According to r²SCAN, Ga5W2 (No. 127) has a cell volume V (14 atoms) of 222.9 Å³. At the r²SCAN level, BeTiSi (No. 194) shows a cell volume V (6 atoms) of 75.48 Å³. According to SevenNet-l3i5 (machine-learned potential), NbTiO4 (No. 65) has a cell volume V of 137.8 Å³ and a number of atoms in the cell of 12. At the PET-MAD-S 1.6 (machine-learned potential) level, ZnAuSc (No. 189) shows a cell volume V of 161.8 Å³ and a number of atoms in the cell of 9. At the r²SCAN level, Sn4Cu4Er3 (No. 12) shows a cell volume V (22 atoms) of 441.8 Å³. At the PBEsol level, ruthenium monoboride (RuB) (No. 109) shows a cell volume V (Z = 4) of 79.88 Å³. At the r2SCAN+U level, MgMn5Ti(PO4)6 (P1) shows a cell volume V of 464.7 Å³ and a number of formula units Z of 1. According to PBEsol, nickel digermanide (NiGe2) (No. 64) has a cell volume V (24 atoms) of 351.8 Å³.